With r2SCAN+rVV10, we obtain for Rb₈O₅ [C2/m] a M_tot of 0.00 μB per formula unit.
With DFT-r2SCAN, we obtain for NiCo₂Fe [P3m1] (remark: another spin order may be lower) a net magnetisation per formula unit of 7.04 Bohr magnetons.
With DFT-r2SCAN, we obtain for Sb₂Te₃ [P3̄m1] a total spin moment per formula unit of 0.00 μB.
Calculations on NiCe₂Se₄ [P2₁/m] with DFT-r2SCAN yield a total magnetic moment of 1.28 μB per formula unit.
With r2SCAN+D4, we obtain for Zn₃Ge₂Sb₄ [P4̄3m] a total magnetic moment of 0.00 μB per formula unit.
With DFT-r2SCAN, we obtain for Heusler MnCo₂Ge a net magnetic moment of 5.02 μB/formula unit.
With DFT-r2SCAN, we obtain for GeIrTe [Pbca] a total magnetic moment per formula unit of 0.00 μB.
With DFT-r2SCAN, we obtain for N₃Br [Pm] a total spin moment of 0.00 μB/formula unit.
With r2SCAN+rVV10, we obtain for NiBi₂S₅ [P2/m] a total spin moment of 0.00 μB per formula unit.
Calculations on Ni₃Co₄Mo [P4̄m2] with SCAN (remark: another spin order may be lower) yield a total magnetic moment of 6.69 μB per formula unit.
With PBE0, we obtain for ilmenite-type SnMnO₃ a total magnetic moment per formula unit of 0.00 μB.
Calculations on TaHfRb₂ON₃ [Pbca] with DFT-r2SCAN yield a magnetic moment of 0.00 μB per formula unit.
Calculations on Al₂Ga₄O₉ [C2/m] with DFT-r2SCAN yield a magnetic moment per formula unit of 0.00 μB.
Calculations on Pt₈Cr₂V [Immm] with r2SCAN+rVV10 (remark: other calculations of this phase find no net moment) yield a total magnetic moment of 5.47 μB/formula unit.
Calculations on Ir₇Y₂ [P6₃/mmc] with DFT-r2SCAN yield a total spin moment of 0.00 μB per formula unit.
Calculations on Ir₂Ba₂S₅ [P1̄] with DFT-r2SCAN yield a total magnetic moment of 0.00 μB per formula unit.
With r2SCAN+rVV10, we obtain for GaNiSbS₄ [Pbca] a magnetic moment of 0.00 μB per formula unit.
With DFT-r2SCAN, we obtain for Ru₂Fe₈Ba₅As₁₀ [I4/m] a total spin moment of 0.00 μB/formula unit.
With DFT-r2SCAN, we obtain for UCe₂Ba₃N₆ [C2/m] a net magnetisation per formula unit of 1.28 Bohr magnetons.
With r2SCAN+rVV10, we obtain for TlRe2O8 [P-1] a total magnetic moment per formula unit of 0.00 μB.
With r2SCAN+U, we obtain for CoNiNa₂F₈ [Cmmm] a magnetic moment of 0.00 μB/formula unit.
Calculations on scheelite-type ScVO4 [I41/a] with DFT-r2SCAN yield a magnetic moment per formula unit of 0.00 μB.
Calculations on Mg₁₄ScY [F4̄3m] with DFT-r2SCAN (remark: the magnetic order is undecided) yield a net moment of 0.04 μB/formula unit.
Calculations on SrV4O9 [P4/n] with DFT-HSE06 yield a total spin moment per formula unit of 0.00 μB.
Calculations on TiOCl [Pmmn] with PBE+D3 yield a net magnetic moment of 0.00 μB/formula unit.
Calculations on GaCsH₄ [P4₂/nmc] with DFT-r2SCAN yield a magnetic moment per formula unit of 0.00 μB.
With r2SCAN+rVV10, we obtain for chalcopyrite ZnSnP2 [I-42d] a total spin moment per formula unit of 0.00 μB.
With DFT-r2SCAN, we obtain for TiYGe [P4/nmm] a total magnetic moment per formula unit of 0.5 μB.
With DFT-r2SCAN, we obtain for Tc7Ni9 [I4/mmm] a net magnetic moment of 5.37 μB per formula unit.
With DFT-PBEsol, we obtain for Th₃Cs₂Te₆ [C2/m] a M_tot of 0.00 μB per formula unit.
Calculations on BiCd₂O₆P [Pnma] with DFT-r2SCAN yield a net moment of 0.00 μB/formula unit.
Calculations on CrF₂ [P2₁/c] with RPBE (remark: other calculations of this phase find no net moment) yield a total magnetic moment of 4.00 μB/formula unit.